- Ba5Te2O11 [C2/m], interstitial H: r2SCAN+rVV10, against HSE06's band edges donor level of interstitial hydrogen below the conduction-band minimum 1.45 eV, defect acceptor level above the valence band edge 2.71 eV, deepest defect level measured from the nearest band edge 1.45 eV